r2SCAN+U run on Ni2MnGeO6 (R3) finished: average spin moment per Mn atom including induced moments = 3 Bohr magnetons
r2SCAN run on TlBiS2 (thallium bismuth sulfide) (R-3m) finished: r2SCAN electronic dielectric constant = 12.96
PET-OMat-S (machine-learned potential) run on La3NdTe4Cl4 (I4mm) finished: E_f = -2.03 eV atom⁻¹
r2SCAN+SOC run on CsGdTe4 (P4/nbm) finished: Gd orbital moment for magnetization along [110] = 0.022 Bohr magnetons, Gd orbital moment for magnetization along [1 −1 0] = 0.022 Bohr magnetons